* B1 N2 Sc1 [#187]: rev-vdW-DF2 volume of the unit cell (4 atoms) 60.68 Å³
* Mg2CdZnO4 [P-4m2]: DFT-PBEsol conventional cell volume 102.4 Å³, number of formula units Z 1, volume per atom 12.80 Å³
* Sb2 Sc1 Y1 [#123]: r²SCAN+rVV10 unit cell volume (4 atoms) 110.0 Å³, volume per atom 27.50 Å³
* Au1 Pt7 Sb16 [#2]: r²SCAN+rVV10 unit cell volume (Z = 2) 1101 Å³, volume per atom 22.94 Å³
* CrBr₂ (chromous bromide) [#88]: r²SCAN+U+rVV10 unit cell volume 645.4 Å³, number of formula units Z 8
* Ag2 La1 Zn1 [#15]: DFT-r2SCAN unit cell volume 349.6 Å³, number of atoms in the cell 16
* rocksalt PaAs: r²SCAN+rVV10 volume of the conventional unit cell 191.3 Å³, number of formula units Z 4
* ordered SrHg₂Al₀.₅In₀.₅Si [#5]: r²SCAN+SOC unit-cell volume 473.5 Å³, number of atoms in the cell 20
* As1 Cd1 I1 Zn1 [#160]: AM05 volume of the conventional unit cell (hexagonal axes, Z = 3) 379.9 Å³
* Ga1 P1 Si2 [#160]: DFT-r2SCAN unit-cell volume (hexagonal axes) 242.6 Å³, number of formula units Z 3
* CoSi [P63/mmc]: DFT-r2SCAN conventional cell volume 48.48 Å³, number of atoms in the cell 4
* NiCo2SnO6 [R3]: r²SCAN+U+rVV10 unit cell volume (hexagonal axes) 291.6 Å³, number of formula units Z 3
* F1 Te1 Y1 [#63]: DFT-r2SCAN cell volume V 298.3 Å³, number of formula units Z 4
* TiAl [P-6m2]: DFT-PBE cell volume V 33.37 Å³, number of atoms in the cell 2, volume per atom 16.68 Å³
* ordered Hg₀.₇₅Zn₀.₂₅Te [#121]: r²SCAN+rVV10 volume of the unit cell 526.6 Å³, number of atoms in the cell 16
* Hg2SSe [P63mc]: PET-MAD-S 1.6 (machine-learned potential) unit cell volume (8 atoms) 223.6 Å³
* ordered Ta₀.₅Nb₀.₅N [#44]: DFT-PBEsol conventional cell volume (8 atoms) 85.24 Å³, volume per atom 10.66 Å³
* Li1 Na1 S2 [#187]: HISS unit-cell volume 80.95 Å³, number of formula units Z 1
* Mg1 Ni1 Sc1 [#63]: r²SCAN+SOC unit cell volume 208.6 Å³, number of formula units Z 4
* γ-InSe [R3m]: PBEsol+D3 unit cell volume (hexagonal axes, 12 atoms) 341.8 Å³
* PbGe2Si5 [Cm]: PET-MAD-S 1.6 (machine-learned potential) conventional cell volume 367.3 Å³, number of atoms in the cell 16
* Al1 C1 Cr1 Mn1 [#51]: DFT-r2SCAN conventional cell volume (Z = 4) 181.3 Å³
* ordered GaP₀.₄As₀.₆ [#8]: GFN1-xTB (tight binding) conventional cell volume 466.7 Å³, number of atoms in the cell 20
* Al1 Cd4 Hf5 [#123]: DFT-HSE06 conventional cell volume 206.3 Å³, number of formula units Z 1
* Hf1 Ta2 V6 [#164]: DFT-PBE unit cell volume 279.5 Å³, number of atoms in the cell 18
* As1 Ir1 O4 [#15]: BEEF-vdW cell volume (Z = 4) 298.4 Å³
* α-quartz silicon(IV) oxide [#154]: non-SCC DFTB (tight binding) unit cell volume 110.6 Å³, number of formula units Z 3
* SrAg2GaGe [Imm2]: DFT-r2SCAN cell volume 218.1 Å³, number of formula units Z 2
* rhombohedral barium bismuth oxide [#148]: SevenNet-l3i5 (machine-learned potential) cell volume V (hexagonal axes, 30 atoms) 517.0 Å³
* Pb1 Rb2 Sb2 [#72]: DFT-HSE06 unit cell volume 911.8 Å³, number of atoms in the cell 20
* CoRhTe2Br2 [Pm]: LDA+U cell volume 137.8 Å³, number of atoms in the cell 6
* ordered Si₀.₅Ge₀.₅ [#166]: DFT-PBEsol volume of the unit cell (hexagonal axes) 255.8 Å³, number of atoms in the cell 12